Computed values

| compound | symmetry | functional | energy above hull [meV/atom] | cohesive energy [eV/atom] | density [g/cm³] |
|---|---|---|---|---|---|
| rhombohedral YInSe2 | R3m | r²SCAN+rVV10 | 54 | 4.58 | 5.32 |